{"formula": "Cl6 Hg1 K2 Sn1", "sg": "P4/mmm", "xc": "MACE-MPA-0 (machine-learned potential)", "cell volume (Z = 1) [Å³]": 322.4}
{"formula": "Be1 C1 Ge1 Te1", "sg": "I212121", "xc": "DFT (r2SCAN)", "cell volume (Z = 4) [Å³]": 269.7}
{"formula": "Al1 Ga1 In2 N4", "sg": "P-42m", "xc": "PET-OMat-S (machine-learned potential)", "cell volume [Å³]": 107.7, "number of atoms in the cell": 8}
{"formula": "PbB2Se4", "sg": "Pmna", "xc": "hybrid DFT (HSE06)", "cell volume [Å³]": 296.9, "number of formula units Z": 2}
{"formula": "Ge2 S1 Se1", "sg": "I41/amd", "xc": "PET-MAD-S 1.6 (machine-learned potential)", "cell volume [Å³]": 339.1, "number of formula units Z": 4, "volume per atom [Å³]": 21.19}
{"formula": "Lu1 O1 P1 Zn1", "sg": "C2/m", "xc": "MACE-MPA-0+D3(BJ) (machine-learned potential)", "cell volume (Z = 4) [Å³]": 248.4}
{"formula": "C6 Si5 Ti1", "sg": "P3m1", "xc": "SevenNet-0 (machine-learned potential)", "cell volume (12 atoms) [Å³]": 130.5, "volume per atom [Å³]": 10.87}
{"formula": "O2 P1", "sg": "Pmn21", "xc": "r²SCAN+rVV10", "cell volume (12 atoms) [Å³]": 171.1}